Q: What does MS-PBEl give for monoclinic GeLi2MgS2Se2 in C2?
A: The cell volume (16 atoms) is 365.1 Å³ and the volume per atom is 22.82 Å³.

Q: What does r²SCAN+U give for monoclinic CrF6NaSr in P2_1/c?
A: The unit cell volume (36 atoms) is 493.2 Å³.

Q: What does GGA-PBEsol give for monoclinic Au7Cd2Ga2 in C2/m?
A: The volume of the conventional unit cell (Z = 2) is 399.4 Å³.

Task: estimate the r²SCAN+D3(BJ) result for monoclinic gold trichloride in P2_1/c.
Answer: unit cell volume 414.8 Å³, number of atoms in the cell 16 and volume per atom 25.93 Å³

Task: estimate the r²SCAN result for orthorhombic titanium(IV) sulfide in Pbcn.
Answer: unit cell volume (Z = 4) 229.9 Å³

Task: estimate the GGA-PBEsol result for cubic iron platinum in Pm-3m (remark: not the ground state).
Answer: unit-cell volume (Z = 1) 27.30 Å³

Task: estimate the PET-OMat-S (machine-learned potential) result for YbPd3 in Pm-3m.
Answer: cell volume 68.35 Å³ and number of formula units Z 1

Q: What does r²SCAN give for rhombohedral Ba2GaIn3O8 in R-3m?
A: The unit cell volume (hexagonal axes) is 645.4 Å³ and the number of formula units Z is 3.

Task: estimate the GGA-PBEsol result for 3C-carborundum.
Answer: cell volume V (8 atoms) 83.14 Å³

Task: estimate the PBE+D3 result for rhombohedral GaInS2 in R3m.
Answer: cell volume V (hexagonal axes) 289.7 Å³, number of formula units Z 3 and volume per atom 24.15 Å³

Q: What does r²SCAN+rVV10 give for orthorhombic InS3Sc in Cmc2_1?
A: The conventional cell volume (20 atoms) is 465.8 Å³.

Task: estimate the GGA-PBE result for orthorhombic MoN6W5 in Pmm2.
Answer: unit cell volume 124.6 Å³ and number of atoms in the cell 12

Q: What does MACE-MPA-0+D3(BJ) (machine-learned potential) give for tolbachite (cupric chloride)?
A: The unit cell volume (Z = 2) is 131.9 Å³ and the volume per atom is 21.99 Å³.

Q: What does r²SCAN give for rhombohedral HNaSe in R3m?
A: The volume of the conventional unit cell (hexagonal axes) is 174.1 Å³ and the number of formula units Z is 3.

Task: estimate the r²SCAN+rVV10 result for PaPdBi in F-43m.
Answer: unit cell volume (12 atoms) 301.2 Å³

Q: What does r²SCANh give for orthorhombic Ba2CdTe3 in Pnma?
A: The conventional cell volume is 916.3 Å³ and the number of formula units Z is 4.

Q: What does r²SCAN give for cubic AuBiY in F-43m?
A: The unit-cell volume (12 atoms) is 329.0 Å³.

Q: What does r²SCAN give for orthorhombic Cr3V in Cmcm?
A: The unit cell volume is 187.4 Å³ and the number of formula units Z is 4.

Task: estimate the r²SCAN+U result for cubic AgCrF6Rb in F-43m.
Answer: unit cell volume 605.9 Å³ and number of atoms in the cell 36

Q: What does r²SCAN give for triclinic Fe3Li3Mn2O8 in P1?
A: The conventional cell volume is 183.0 Å³ and the number of atoms in the cell is 16.

Q: What does r²SCAN give for hexagonal GeMnTm in P-62m?
A: The volume of the unit cell is 171.7 Å³ and the number of formula units Z is 3.

Q: What does r²SCAN give for rhombohedral Cu4Ru3 in R3m?
A: The unit-cell volume (hexagonal axes, Z = 3) is 265.5 Å³.

Task: estimate the GGA-PBEsol result for α-ThC2 in C2/c.
Answer: unit cell volume (12 atoms) 181.1 Å³

Q: What does r²SCAN give for orthorhombic CoTe4W in Pmn2_1?
A: The cell volume V is 622.3 Å³ and the number of formula units Z is 4.